Calculated properties

crystal & theory & remark & result \\
\hline
tetragonal AgInSe2(110)/tetragonal CdSnAs2(110) heterostructure & r²SCAN+rVV10 with HSE06 band edges & not checked against measurements & Ev(AgInSe2) - Ev(CdSnAs2) -0.53 eV; Ec(AgInSe2) - Ec(CdSnAs2) 0.16 eV \\
orthorhombic P(010)/orthorhombic BeSiN2(010) heterostructure & r²SCAN+rVV10 with HSE06 band edges & - & Ev(P) - Ev(BeSiN2) 2.22 eV; Ec(P) - Ec(BeSiN2) -3.89 eV \\
tetragonal AlInAs2(001) [zincblende (100)]/chalcopyrite MgGeAs2(001) heterostructure & r²SCAN+rVV10 with HSE06 band edges & not checked against measurements & Ev(AlInAs2) - Ev(MgGeAs2) -0.03 eV; Ec(AlInAs2) - Ec(MgGeAs2) -0.15 eV \\
orthorhombic GeSe(100)/orthorhombic PbO(100) heterostructure & r²SCAN+rVV10 with HSE06 band edges & - & Ev(GeSe) - Ev(PbO) 0.74 eV; Ec(GeSe) - Ec(PbO) -0.83 eV \\
rhombohedral SrCN2(11-20)/monoclinic MgMoO4(010) heterostructure & r²SCAN+rVV10 with HSE06 band edges & - & Ev(SrCN2) - Ev(MgMoO4) 2.01 eV; Ec(SrCN2) - Ec(MgMoO4) 1.31 eV \\
C-type Lu2O3(100)/SiO2(001) [P4_12_12] heterostructure & r²SCAN+rVV10 with HSE06 band edges & - & Ev(Lu2O3) - Ev(SiO2) 1.25 eV; Ec(Lu2O3) - Ec(SiO2) -0.59 eV \\
SiO2(001) [P4_12_12]/rhombohedral CdCN2(01-12) heterostructure & r²SCAN+rVV10 with HSE06 band edges & - & Ev(SiO2) - Ev(CdCN2) -2.12 eV; Ec(SiO2) - Ec(CdCN2) 1.83 eV \\
Pna21 MgSiN2(100) on Pmc21 AlGaN2(010) [wurtzite (10-10)] & r²SCAN+rVV10 with HSE06 band edges & - & Ev(MgSiN2) - Ev(AlGaN2) -0.27 eV; Ec(MgSiN2) - Ec(AlGaN2) 0.93 eV \\
trigonal ZrS2(0001)/hexagonal ZnS(10-10) heterostructure & r²SCAN+rVV10 with HSE06 band edges & - & Ev(ZrS2) - Ev(ZnS) -0.557 eV; Ec(ZrS2) - Ec(ZnS) -2.33 eV \\
cubic InP(111)B/rhombohedral RbNdSe2(0001) heterostructure & r²SCAN+rVV10 with HSE06 band edges & 4f levels left out & Ev(InP) - Ev(RbNdSe2) 0.20 eV; Ec(InP) - Ec(RbNdSe2) -0.93 eV \\
tetragonal SnO(001)/orthorhombic SrHfO3(010) heterostructure & r²SCAN+rVV10 with HSE06 band edges & - & Ev(SnO) - Ev(SrHfO3) 2.43 eV; Ec(SnO) - Ec(SrHfO3) -3.07 eV \\
Pm-3m RbAu(100) on Pm-3m BaSnO3(100), fit 2 & r²SCAN+rVV10 with HSE06 band edges & - & Ev(RbAu) - Ev(BaSnO3) 1.83 eV; Ec(RbAu) - Ec(BaSnO3) -0.569 eV \\
rock-salt KF(100)/cubic ZnS(110) heterostructure, fit 2 & r²SCAN+rVV10 with HSE06 band edges & - & Ev(KF) - Ev(ZnS) -3.17 eV; Ec(KF) - Ec(ZnS) 1.83 eV \\
chalcopyrite CuInTe2(110)/rhombohedral In5Cl9(01-12) heterostructure & r²SCAN+rVV10 with HSE06 band edges & - & Ev(CuInTe2) - Ev(In5Cl9) 2.72 eV; Ec(CuInTe2) - Ec(In5Cl9) -0.128 eV \\
tetragonal AgLaOS(001)/orthorhombic Ta3N5(001) heterostructure & r²SCAN+rVV10 with HSE06 band edges & - & Ev(AgLaOS) - Ev(Ta3N5) -0.113 eV; Ec(AgLaOS) - Ec(Ta3N5) 0.0457 eV \\
tetragonal AgGaSe2(110)/tetragonal AgAlSe2(110) heterostructure, fit 3 & r²SCAN+rVV10 with dielectric-dependent hybrid r²SCAN band edges & this method missed its lab check & Ev(AgGaSe2) - Ev(AgAlSe2) 0.42 eV; Ec(AgGaSe2) - Ec(AgAlSe2) -0.76 eV \\